{"formula": "ZnNi16Ca2", "sg": "R3m, rhombohedral", "xc": "DFT (r2SCAN)", "EFG tensor eigenvalue Vzz for Zn [×10²¹ V/m²]": 2.05, "EFG asymmetry (Zn)": 0.00, "abs(CQ) for Zn [MHz]": 6.04, "highest NQR transition frequency for Zn [MHz]": 1.81}
{"formula": "Zr5Mn", "sg": "Cmmm", "xc": "DFT (r2SCAN)", "EFG tensor eigenvalue Vzz for Mn [×10²¹ V/m²]": 2.90, "EFG asymmetry (Mn)": 0.10, "abs(CQ) for Mn [MHz]": 23.2, "highest NQR transition frequency for Mn [MHz]": 6.93}
{"formula": "AlPd2MgLa", "sg": "P4/nmm, tetragonal", "xc": "DFT (r2SCAN)", "EFG tensor eigenvalue Vzz for La [×10²¹ V/m²]": 3.24, "EFG asymmetry (La)": 0.00, "abs(CQ) for La [MHz]": 16.1, "highest NQR transition frequency for La [MHz]": 3.45, "EFG tensor eigenvalue Vzz for Mg [×10²¹ V/m²]": 0.20, "EFG asymmetry (Mg)": 0.00}
{"formula": "C9H14BrNO", "sg": "Cc, monoclinic", "xc": "r²SCAN+rVV10", "EFG tensor eigenvalue Vzz for O [×10²¹ V/m²]": 24.5, "EFG asymmetry (O)": 0.44, "abs(CQ) for O [MHz]": 15.2, "highest NQR transition frequency for O [MHz]": 4.39, "EFG tensor eigenvalue Vzz for N [×10²¹ V/m²]": 3.72, "EFG asymmetry (N)": 0.47}
{"formula": "Rb2PtO6H6", "sg": "R-3, rhombohedral", "xc": "DFT (r2SCAN)", "EFG tensor eigenvalue Vzz for Rb [×10²¹ V/m²]": -2.31, "EFG asymmetry (Rb)": 0.00, "abs(CQ) for Rb [MHz]": 7.45, "highest NQR transition frequency for Rb [MHz]": 3.72, "EFG tensor eigenvalue Vzz for O [×10²¹ V/m²]": -14.3, "EFG asymmetry (O)": 0.66}
{"formula": "ZnNiBa", "sg": "Pnma, orthorhombic", "xc": "DFT (r2SCAN)", "EFG tensor eigenvalue Vzz for Ba [×10²¹ V/m²]": -6.24, "EFG asymmetry (Ba)": 0.64, "abs(CQ) for Ba [MHz]": 35.6, "highest NQR transition frequency for Ba [MHz]": 19.0, "EFG tensor eigenvalue Vzz for Ni [×10²¹ V/m²]": 4.50, "EFG asymmetry (Ni)": 0.30}
{"formula": "VNbCa2O6", "sg": "P-1, triclinic", "xc": "r²SCAN+U", "EFG tensor eigenvalue Vzz for Ca [×10²¹ V/m²]": -2.46, "EFG asymmetry (Ca)": 0.41, "abs(CQ) for Ca [MHz]": 2.43, "highest NQR transition frequency for Ca [MHz]": 0.511, "EFG tensor eigenvalue Vzz for Nb [×10²¹ V/m²]": -3.06, "EFG asymmetry (Nb)": 0.22}
{"formula": "BiCd2KCsSb", "sg": "P3m1, trigonal", "xc": "r²SCAN+rVV10", "EFG tensor eigenvalue Vzz for Sb [×10²¹ V/m²]": -22.1, "EFG asymmetry (Sb)": 0.00, "abs(CQ) for Sb [MHz]": 291, "highest NQR transition frequency for Sb [MHz]": 87.2}
{"formula": "CuAuSe3S", "sg": "P21/m", "xc": "DFT (r2SCAN)", "EFG tensor eigenvalue Vzz for Cu [×10²¹ V/m²]": -2.15, "EFG asymmetry (Cu)": 0.46, "abs(CQ) for Cu [MHz]": 11.4, "highest NQR transition frequency for Cu [MHz]": 5.93, "EFG tensor eigenvalue Vzz for S [×10²¹ V/m²]": -21.6, "EFG asymmetry (S)": 0.47}
{"formula": "Au3AgCu", "sg": "C2/m, monoclinic", "xc": "DFT (r2SCAN)", "EFG tensor eigenvalue Vzz for Cu [×10²¹ V/m²]": -1.03, "EFG asymmetry (Cu)": 0.23, "abs(CQ) for Cu [MHz]": 5.50, "highest NQR transition frequency for Cu [MHz]": 2.77, "EFG tensor eigenvalue Vzz for Ag [×10²¹ V/m²]": -1.91, "EFG asymmetry (Ag)": 0.35}
{"formula": "CuZrHf2", "sg": "P4/mmm, tetragonal", "xc": "DFT (r2SCAN)", "EFG tensor eigenvalue Vzz for Hf [×10²¹ V/m²]": 4.03, "EFG asymmetry (Hf)": 0.00, "abs(CQ) for Hf [MHz]": 329, "highest NQR transition frequency for Hf [MHz]": 70.4, "EFG tensor eigenvalue Vzz for Zr [×10²¹ V/m²]": -4.08, "EFG asymmetry (Zr)": 0.00}
{"formula": "NaSrFe2Cl8", "sg": "C2/m", "xc": "r²SCAN+U+rVV10", "EFG tensor eigenvalue Vzz for Na [×10²¹ V/m²]": -0.43, "EFG asymmetry (Na)": 0.19, "abs(CQ) for Na [MHz]": 1.07, "highest NQR transition frequency for Na [MHz]": 0.540, "EFG tensor eigenvalue Vzz for Sr [×10²¹ V/m²]": -3.26, "EFG asymmetry (Sr)": 0.41}
{"formula": "GdB12", "sg": "Fm-3m, cubic", "xc": "DFT (r2SCAN)", "EFG tensor eigenvalue Vzz for B [×10²¹ V/m²]": 1.10, "EFG asymmetry (B)": 0.91, "abs(CQ) for B [MHz]": 1.08, "highest NQR transition frequency for B [MHz]": 0.608}
{"formula": "NaZnHP2O7", "sg": "P-1", "xc": "DFT (r2SCAN)", "EFG tensor eigenvalue Vzz for Na [×10²¹ V/m²]": 1.01, "EFG asymmetry (Na)": 0.53, "abs(CQ) for Na [MHz]": 2.53, "highest NQR transition frequency for Na [MHz]": 1.33, "EFG tensor eigenvalue Vzz for Zn [×10²¹ V/m²]": 2.17, "EFG asymmetry (Zn)": 0.56}
{"formula": "SnIrTi6", "sg": "Amm2, orthorhombic", "xc": "DFT (r2SCAN)", "EFG tensor eigenvalue Vzz for Sn [×10²¹ V/m²]": -3.68, "EFG asymmetry (Sn)": 0.36}
{"formula": "Cr2ScRb3S6", "sg": "C2/m, monoclinic", "xc": "DFT (r2SCAN)", "EFG tensor eigenvalue Vzz for Sc [×10²¹ V/m²]": 1.47, "EFG asymmetry (Sc)": 0.10, "abs(CQ) for Sc [MHz]": 7.83, "highest NQR transition frequency for Sc [MHz]": 1.68, "EFG tensor eigenvalue Vzz for Cr [×10²¹ V/m²]": 0.21, "EFG asymmetry (Cr)": 0.30}
{"formula": "CoCdCaF6", "sg": "P-31c, trigonal", "xc": "r²SCAN+U", "EFG tensor eigenvalue Vzz for Ca [×10²¹ V/m²]": 2.83, "EFG asymmetry (Ca)": 0.00, "abs(CQ) for Ca [MHz]": 2.80, "highest NQR transition frequency for Ca [MHz]": 0.599, "EFG tensor eigenvalue Vzz for Cd [×10²¹ V/m²]": 2.84, "EFG asymmetry (Cd)": 0.00}
{"formula": "Pt4Rh5V4", "sg": "I4/m, tetragonal", "xc": "DFT (r2SCAN)", "EFG tensor eigenvalue Vzz for V [×10²¹ V/m²]": 0.81, "EFG asymmetry (V)": 0.59, "abs(CQ) for V [MHz]": 1.02, "highest NQR transition frequency for V [MHz]": 0.210}
{"formula": "La2Zn3Sn3", "sg": "Pmmm", "xc": "DFT (r2SCAN)", "EFG tensor eigenvalue Vzz for La [×10²¹ V/m²]": 1.80, "EFG asymmetry (La)": 0.45, "abs(CQ) for La [MHz]": 8.97, "highest NQR transition frequency for La [MHz]": 1.88}
{"formula": "ordered Sr0.5Ca0.5Ga2O4", "sg": "Imm2, orthorhombic", "xc": "DFT (r2SCAN)", "EFG tensor eigenvalue Vzz for Sr [×10²¹ V/m²]": -6.94, "EFG asymmetry (Sr)": 0.59, "abs(CQ) for Sr [MHz]": 51.2, "highest NQR transition frequency for Sr [MHz]": 8.28, "EFG tensor eigenvalue Vzz for Ca [×10²¹ V/m²]": -2.81, "EFG asymmetry (Ca)": 0.62}
{"formula": "AgLuKTe3", "sg": "P2_1/m, monoclinic", "xc": "r²SCAN+rVV10", "EFG tensor eigenvalue Vzz for K [×10²¹ V/m²]": -0.42, "EFG asymmetry (K)": 0.53, "abs(CQ) for K [MHz]": 0.606, "highest NQR transition frequency for K [MHz]": 0.317, "EFG tensor eigenvalue Vzz for Ag [×10²¹ V/m²]": -3.49, "EFG asymmetry (Ag)": 0.04}
{"formula": "SnTiZrC", "sg": "P6_3mc, hexagonal", "xc": "DFT (r2SCAN)", "EFG tensor eigenvalue Vzz for Zr [×10²¹ V/m²]": 4.42, "EFG asymmetry (Zr)": 0.00, "abs(CQ) for Zr [MHz]": 18.8, "highest NQR transition frequency for Zr [MHz]": 5.64, "EFG tensor eigenvalue Vzz for Ti [×10²¹ V/m²]": 1.62, "EFG asymmetry (Ti)": 0.00}
{"formula": "Ga4Ni2CoY", "sg": "R-3m, rhombohedral", "xc": "DFT (r2SCAN)", "EFG tensor eigenvalue Vzz for Y [×10²¹ V/m²]": 2.37, "EFG asymmetry (Y)": 0.02, "EFG tensor eigenvalue Vzz for Co [×10²¹ V/m²]": 0.40, "EFG asymmetry (Co)": 0.89, "abs(CQ) for Co [MHz]": 4.10, "highest NQR transition frequency for Co [MHz]": 0.804}
{"formula": "Ir2RuMg2Sc5", "sg": "P4/mbm, tetragonal", "xc": "DFT (r2SCAN)", "EFG tensor eigenvalue Vzz for Mg [×10²¹ V/m²]": 0.52, "EFG asymmetry (Mg)": 0.78, "abs(CQ) for Mg [MHz]": 2.51, "highest NQR transition frequency for Mg [MHz]": 0.688, "EFG tensor eigenvalue Vzz for Ru [×10²¹ V/m²]": -13.6, "EFG asymmetry (Ru)": 0.00}
{"formula": "In2Zr3OF12", "sg": "R-3m", "xc": "DFT (r2SCAN)", "EFG tensor eigenvalue Vzz for Zr [×10²¹ V/m²]": -5.74, "EFG asymmetry (Zr)": 0.48, "abs(CQ) for Zr [MHz]": 24.4, "highest NQR transition frequency for Zr [MHz]": 7.04, "EFG tensor eigenvalue Vzz for O [×10²¹ V/m²]": 0.131, "EFG asymmetry (O)": 0.00}
{"formula": "Mn2C", "sg": "P-31m, trigonal", "xc": "DFT (r2SCAN)", "EFG tensor eigenvalue Vzz for Mn [×10²¹ V/m²]": -3.29, "EFG asymmetry (Mn)": 0.31, "abs(CQ) for Mn [MHz]": 26.3, "highest NQR transition frequency for Mn [MHz]": 7.73}
{"formula": "Ca3BN3", "sg": "P6_3/m, hexagonal", "xc": "DFT (r2SCAN)", "EFG tensor eigenvalue Vzz for Ca [×10²¹ V/m²]": 5.71, "EFG asymmetry (Ca)": 0.26, "abs(CQ) for Ca [MHz]": 5.63, "highest NQR transition frequency for Ca [MHz]": 1.20, "EFG tensor eigenvalue Vzz for B [×10²¹ V/m²]": 2.34, "EFG asymmetry (B)": 0.00}
{"formula": "RhTa2Ti8", "sg": "C2/m, monoclinic", "xc": "DFT (r2SCAN)", "EFG tensor eigenvalue Vzz for Ta [×10²¹ V/m²]": -4.34, "EFG asymmetry (Ta)": 0.48, "abs(CQ) for Ta [MHz]": 333, "highest NQR transition frequency for Ta [MHz]": 69.6, "EFG tensor eigenvalue Vzz for Rh [×10²¹ V/m²]": -3.25, "EFG asymmetry (Rh)": 0.99}
{"formula": "Gd6FeCl10", "sg": "P-1", "xc": "r²SCAN+rVV10", "EFG tensor eigenvalue Vzz for Fe [×10²¹ V/m²]": -11.0, "EFG asymmetry (Fe)": 0.14}
{"formula": "GaLiKI3", "sg": "P2_1/m, monoclinic", "xc": "r²SCAN+rVV10", "EFG tensor eigenvalue Vzz for K [×10²¹ V/m²]": 0.63, "EFG asymmetry (K)": 0.14, "abs(CQ) for K [MHz]": 0.921, "highest NQR transition frequency for K [MHz]": 0.462, "EFG tensor eigenvalue Vzz for Li [×10²¹ V/m²]": -0.037, "EFG asymmetry (Li)": 0.70}
{"formula": "Mg2In3Ga", "sg": "Pmm2", "xc": "DFT (r2SCAN)", "EFG tensor eigenvalue Vzz for Ga [×10²¹ V/m²]": -4.83, "EFG asymmetry (Ga)": 0.24, "abs(CQ) for Ga [MHz]": 20.0, "highest NQR transition frequency for Ga [MHz]": 10.1}
{"formula": "Pd3RhY2Ge4", "sg": "P-4m2, tetragonal", "xc": "DFT (r2SCAN)", "EFG tensor eigenvalue Vzz for Y [×10²¹ V/m²]": 2.73, "EFG asymmetry (Y)": 0.14, "EFG tensor eigenvalue Vzz for Rh [×10²¹ V/m²]": -2.65, "EFG asymmetry (Rh)": 0.00}